Calculated properties

When Ni5GeTe2 (I4/mmm, no. 139) is calculated with r²SCAN+rVV10, the 400–700 nm absorption cross section per volume of a sphere in water in the small-particle limit is 24 μm²/μm³ and the 700–1350 nm absorption cross section per volume of a sphere in water in the small-particle limit is 3.9 μm²/μm³.

We ran r2SCAN meta-GGA on SrMg3Au (P21/m, no. 11) and found that its 400–700 nm absorption cross section per volume of a sphere in water in the small-particle limit is 21 μm²/μm³ and its 700–1350 nm absorption cross section per volume of a sphere in water in the small-particle limit is 3.9 μm²/μm³.

When Bi3TeS2 (P-3m1, no. 164) is calculated with r²SCAN+rVV10, the 400–700 nm absorption cross section per volume of a sphere in water in the small-particle limit is 5.6 μm²/μm³ and the 700–1350 nm absorption cross section per volume of a sphere in water in the small-particle limit is 1.8 μm²/μm³.

When La2Sc2Ge2H (I4/mmm, no. 139) is calculated with r2SCAN meta-GGA, the 400–700 nm absorption cross section per volume of a sphere in water in the small-particle limit is 16 μm²/μm³ and the 700–1350 nm absorption cross section per volume of a sphere in water in the small-particle limit is 4.9 μm²/μm³.

We ran r2SCAN meta-GGA on Sc2AuIn (Fm-3m) and found that its 400–700 nm absorption cross section per volume of a sphere in water in the small-particle limit is 17 μm²/μm³ and its 700–1350 nm absorption cross section per volume of a sphere in water in the small-particle limit is 9.0 μm²/μm³.

When Ba2NiAuAs2 (P-6m2, no. 187) is calculated with r²SCAN+rVV10, the 400–700 nm absorption cross section per volume of a sphere in water in the small-particle limit is 19 μm²/μm³ and the 700–1350 nm absorption cross section per volume of a sphere in water in the small-particle limit is 7.4 μm²/μm³.

When Y3Al4Si6 (P-3m1, no. 164) is calculated with r2SCAN meta-GGA, the 400–700 nm absorption cross section per volume of a sphere in water in the small-particle limit is 12 μm²/μm³ and the 700–1350 nm absorption cross section per volume of a sphere in water in the small-particle limit is 6.5 μm²/μm³.

We ran r2SCAN meta-GGA on Ti2CrNi9 (P4/mmm, no. 123) and found that its 400–700 nm absorption cross section per volume of a sphere in water in the small-particle limit is 7.7 μm²/μm³ and its 700–1350 nm absorption cross section per volume of a sphere in water in the small-particle limit is 2.4 μm²/μm³.

When BaScMgSn2 (I-4m2) is calculated with r2SCAN meta-GGA, the 400–700 nm absorption cross section per volume of a sphere in water in the small-particle limit is 14 μm²/μm³ and the 700–1350 nm absorption cross section per volume of a sphere in water in the small-particle limit is 5.0 μm²/μm³.

When Y4PtTeSe2 (P2/m, no. 10) is calculated with r²SCAN+rVV10, the 400–700 nm absorption cross section per volume of a sphere in water in the small-particle limit is 16 μm²/μm³ and the 700–1350 nm absorption cross section per volume of a sphere in water in the small-particle limit is 15 μm²/μm³.

We ran r²SCAN+rVV10 on La3SnN (Pm-3m) and found that its 400–700 nm absorption cross section per volume of a sphere in water in the small-particle limit is 17 μm²/μm³ and its 700–1350 nm absorption cross section per volume of a sphere in water in the small-particle limit is 9.3 μm²/μm³.

We ran r2SCAN meta-GGA on Pt3Zn (C2/m, no. 12) and found that its 400–700 nm absorption cross section per volume of a sphere in water in the small-particle limit is 16 μm²/μm³ and its 700–1350 nm absorption cross section per volume of a sphere in water in the small-particle limit is 3.6 μm²/μm³.

We ran r2SCAN meta-GGA on SrPt3Rh4O12 (Im-3, no. 204) and found that its 400–700 nm absorption cross section per volume of a sphere in water in the small-particle limit is 13 μm²/μm³ and its 700–1350 nm absorption cross section per volume of a sphere in water in the small-particle limit is 8.5 μm²/μm³.

We ran r2SCAN meta-GGA on HfZn2Al3 (Cmmm) and found that its 400–700 nm absorption cross section per volume of a sphere in water in the small-particle limit is 7.8 μm²/μm³ and its 700–1350 nm absorption cross section per volume of a sphere in water in the small-particle limit is 3.9 μm²/μm³.

When La2AuZn5 (Cmcm) is calculated with r2SCAN meta-GGA, the 400–700 nm absorption cross section per volume of a sphere in water in the small-particle limit is 20 μm²/μm³ and the 700–1350 nm absorption cross section per volume of a sphere in water in the small-particle limit is 4.3 μm²/μm³.

When Ti2WAl (P4/mmm, no. 123) is calculated with r2SCAN meta-GGA, the 400–700 nm absorption cross section per volume of a sphere in water in the small-particle limit is 11 μm²/μm³ and the 700–1350 nm absorption cross section per volume of a sphere in water in the small-particle limit is 4.1 μm²/μm³.

We ran r2SCAN meta-GGA on VCoRhZn (P4mm, no. 99) and found that its 400–700 nm absorption cross section per volume of a sphere in water in the small-particle limit is 8.5 μm²/μm³ and its 700–1350 nm absorption cross section per volume of a sphere in water in the small-particle limit is 3.5 μm²/μm³.

When TaNb2W (Fm-3m, no. 225) is calculated with r2SCAN meta-GGA, the 400–700 nm absorption cross section per volume of a sphere in water in the small-particle limit is 12 μm²/μm³ and the 700–1350 nm absorption cross section per volume of a sphere in water in the small-particle limit is 5.4 μm²/μm³.

When Ba2MgGa2 (C2/m, no. 12) is calculated with r2SCAN meta-GGA, the 400–700 nm absorption cross section per volume of a sphere in water in the small-particle limit is 18 μm²/μm³ and the 700–1350 nm absorption cross section per volume of a sphere in water in the small-particle limit is 6.9 μm²/μm³.

We ran r2SCAN meta-GGA on YbIn (Pm-3m, no. 221) and found that its 400–700 nm absorption cross section per volume of a sphere in water in the small-particle limit is 13 μm²/μm³ and its 700–1350 nm absorption cross section per volume of a sphere in water in the small-particle limit is 7.0 μm²/μm³.

When Ta2Nb5Al (I4/mmm, no. 139) is calculated with r2SCAN meta-GGA, the 400–700 nm absorption cross section per volume of a sphere in water in the small-particle limit is 15 μm²/μm³ and the 700–1350 nm absorption cross section per volume of a sphere in water in the small-particle limit is 3.1 μm²/μm³.

When NpSi2 (neptunium disilicide) (I41/amd, no. 141) is calculated with r2SCAN meta-GGA, the 400–700 nm absorption cross section per volume of a sphere in water in the small-particle limit is 15 μm²/μm³ and the 700–1350 nm absorption cross section per volume of a sphere in water in the small-particle limit is 4.5 μm²/μm³.

We ran r2SCAN meta-GGA on Mg2IrSn (P63/mmc) and found that its 400–700 nm absorption cross section per volume of a sphere in water in the small-particle limit is 20 μm²/μm³ and its 700–1350 nm absorption cross section per volume of a sphere in water in the small-particle limit is 5.6 μm²/μm³.

When VIr2Pd (Ama2, no. 40) is calculated with r2SCAN meta-GGA, the 400–700 nm absorption cross section per volume of a sphere in water in the small-particle limit is 6.3 μm²/μm³ and the 700–1350 nm absorption cross section per volume of a sphere in water in the small-particle limit is 2.5 μm²/μm³.

We ran r2SCAN meta-GGA on Ru2ZnAl3 (P4/mmm, no. 123) and found that its 400–700 nm absorption cross section per volume of a sphere in water in the small-particle limit is 15 μm²/μm³ and its 700–1350 nm absorption cross section per volume of a sphere in water in the small-particle limit is 6.8 μm²/μm³.

When Sm3InN (Pm-3m, no. 221) is calculated with r2SCAN meta-GGA, the 400–700 nm absorption cross section per volume of a sphere in water in the small-particle limit is 16 μm²/μm³ and the 700–1350 nm absorption cross section per volume of a sphere in water in the small-particle limit is 2.6 μm²/μm³.

We ran r2SCAN meta-GGA on Sc2ZrAuN (P4/mmm, no. 123) and found that its 400–700 nm absorption cross section per volume of a sphere in water in the small-particle limit is 18 μm²/μm³ and its 700–1350 nm absorption cross section per volume of a sphere in water in the small-particle limit is 6.7 μm²/μm³.

When Nb4C2SbS (P-6m2, no. 187) is calculated with r2SCAN meta-GGA, the 400–700 nm absorption cross section per volume of a sphere in water in the small-particle limit is 18 μm²/μm³ and the 700–1350 nm absorption cross section per volume of a sphere in water in the small-particle limit is 3.9 μm²/μm³.

When La6PtS5 (C2/m, no. 12) is calculated with r²SCAN+rVV10, the 400–700 nm absorption cross section per volume of a sphere in water in the small-particle limit is 27 μm²/μm³ and the 700–1350 nm absorption cross section per volume of a sphere in water in the small-particle limit is 9.3 μm²/μm³.

When GdZn (Pm-3m) is calculated with r2SCAN meta-GGA, the 400–700 nm absorption cross section per volume of a sphere in water in the small-particle limit is 19 μm²/μm³ and the 700–1350 nm absorption cross section per volume of a sphere in water in the small-particle limit is 6.2 μm²/μm³.

We ran r2SCAN meta-GGA on LaNiZn2 (Cmcm, no. 63) and found that its 400–700 nm absorption cross section per volume of a sphere in water in the small-particle limit is 14 μm²/μm³ and its 700–1350 nm absorption cross section per volume of a sphere in water in the small-particle limit is 5.9 μm²/μm³.

When LaScPd2 (P4/mmm) is calculated with r2SCAN meta-GGA, the 400–700 nm absorption cross section per volume of a sphere in water in the small-particle limit is 23 μm²/μm³ and the 700–1350 nm absorption cross section per volume of a sphere in water in the small-particle limit is 7.1 μm²/μm³.